Computed values

C₂CaO₆Sn [No. 18] / r²SCAN / unit cell volume: 301.6 Å³ / number of formula units Z: 2
CsF₃O₃Rb₂W [No. 146] / mBEEF / unit cell volume (hexagonal axes): 609.3 Å³ / number of formula units Z: 3
BaP3 [P21/c] / r²SCAN / unit cell volume: 405.7 Å³ / number of formula units Z: 4
YAc3Nb4O16 [P-4] / r2SCAN+rVV10 / unit cell volume (24 atoms): 344.4 Å³
C₂Sr [No. 12] / r²SCAN / unit cell volume (12 atoms): 232.8 Å³
Ge₂S₇Sc₂ [No. 12] / r²SCAN / unit cell volume (Z = 2): 512.7 Å³
hexagonal O₂SY₂ [No. 164] / GGA-PBE / unit cell volume: 82.54 Å³ / number of formula units Z: 1 / volume per atom: 16.51 Å³
GeTe [No. 156] / rev-vdW-DF2 / unit cell volume (8 atoms): 227.3 Å³ / volume per atom: 28.41 Å³
Lu2GaScO6 [P-6m2] / PET-MAD-S 1.6 (machine-learned potential) / unit cell volume: 124.5 Å³ / number of atoms in the cell: 10
InVO4 [Cmcm] / PBE+D3 / unit cell volume: 330.0 Å³ / number of atoms in the cell: 24
Mn₂MoNiO₆ [No. 146] / PBE+U / unit cell volume (hexagonal axes): 338.7 Å³ / number of atoms in the cell: 30 / volume per atom: 11.29 Å³
GaSb₃Se₄Te₂ [No. 8] / rev-vdW-DF2 / unit cell volume: 556.5 Å³ / number of atoms in the cell: 20